Formula, Space group, Theory, Remark, Total spin moment [μB/formula unit]
cubic Y4Mg3Sn, Im-3m, r2SCAN meta-GGA, -, 0.00
tetragonal Tl2HfBr6, P4/mnc, r2SCAN+rVV10, -, 0.00
rhombohedral Zr2CN, R-3m, r2SCAN meta-GGA, -, 0.00
monoclinic Ni8CuAu2, C2/m, DFT (PBEsol), another spin order may be lower, 4.12